compound & space group & theory & remark & result \\
\hline
Nd2Co3Ga & R-3m & DFT-r2SCAN & 4f moments left out & magnetic moment 4.03 μB per formula unit \\
triclinic V8TlO13 & P1 & DFT-r2SCAN & another spin order may be lower & net magnetisation 0.99 μB per formula unit \\
orthorhombic CuSi2P3 & Imm2 & DFT-r2SCAN & - & total magnetic moment per formula unit 0.00 μB \\
rhombohedral K2SiH7 & R-3m & DFT-PBE & - & total magnetic moment 0.00 μB per formula unit \\
hexagonal Ba3Rh2ZrO9 & P63/mmc & DFT-r2SCAN & - & net magnetisation 2.00 μB per formula unit \\
tetragonal Mn3Ta2O8 & I41/a & B3LYP & in its own antiferromagnetic order & magnetic moment per formula unit 0.00 μB \\
tetragonal Sr4InO5 & I4 & DFT-r2SCAN & - & magnetic moment 0.00 μB per formula unit \\
Li2SrSiO4 & P3121 & DFT-r2SCAN & - & net magnetic moment 0.00 μB/formula unit \\
hexagonal K7P3 & P63/mmc & r²SCAN+rVV10 & - & net moment per formula unit 0.00 μB \\
double perovskite Ba2MnWO6 & Fm-3m & DFT-PBEsol & not the ground state & magnetic moment per formula unit 4.91 μB \\
CdI2-type VBr2 & - & LDA (VWN) & not the ground state & total spin moment 3.0 μB per formula unit \\
cubic W5Re12Fe12 & I-43m & DFT-PBE & another spin order may be lower & net magnetic moment 20.47 μB/formula unit \\
hexagonal TaMoTe2Se2 & P-6m2 & r²SCAN+rVV10 & - & magnetic moment 0.74 μB/formula unit \\
AlB2-type CrB2 & P6/mmm & vdW-DF3-opt2 & in its own antiferromagnetic order & magnetic moment 0.00 μB per formula unit \\
γ′-Ni3Al & Pm-3m & optB88-vdW & - & magnetic moment 0.68 μB/formula unit \\
orthorhombic TlAuSe & Pmma & optB86b-vdW & - & net magnetic moment 0.00 μB per formula unit \\
orthorhombic Cs2SnTe3 & Pbca & r²SCAN+rVV10 & - & total spin moment 0.00 μB/formula unit \\
hexagonal Rb4BaW3O12 & P63 & DFT-r2SCAN & - & total spin moment per formula unit 0.00 μB \\
Heusler LiAg2Sn & Fm-3m & DFT-r2SCAN & - & net moment per formula unit 0.00 μB \\
orthorhombic ReP3 & Pnma & DFT-r2SCAN & - & total magnetic moment 0.00 μB per formula unit \\
LiGd4CuO8 & Cmmm & DFT-r2SCAN & - & net magnetic moment 0.00 μB per formula unit \\
trigonal Ca2EuP2 & P-3m1 & DFT-r2SCAN & - & total spin moment per formula unit 7.0 μB \\
monoclinic Zr(HF)(HNO3)15(XeF2)12(NO3)Xe3F7 & Cm & r²SCAN+D4 & the magnetic order is undecided & total magnetic moment 4.00 μB/formula unit \\
MoFe2Ni5 & I4/mmm & SCAN+rVV10 & doubtful; another spin order may be lower & net magnetic moment 5.79 μB/formula unit \\
Sr2Mg3ZnP4 & C2/m & LAK & - & magnetic moment 0.00 μB/formula unit \\
tetragonal ZnAu2Cl4 & P42/nnm & r²SCAN+rVV10 & - & net moment per formula unit 0.00 μB \\
hexagonal LuNi5 & P6/mmm & r²SCAN+SOC & - & net magnetisation 1.84 μB per formula unit \\
Cs6GaSb3 & P21/m & DFT-HSE06 & - & magnetic moment 0.00 μB per formula unit \\
B20 MnSi & - & DFT (LDA) & - & net moment per formula unit 0.81 μB \\
MnSc2O & R3m & WC & another spin order may be lower & total spin moment 2.60 μB per formula unit \\
trigonal SrTiTeO6 & P312 & DFT-r2SCAN & - & net moment 0.00 μB/formula unit \\
orthorhombic Ti3C2N & Immm & DFT-r2SCAN & - & net moment 0.00 μB/formula unit \\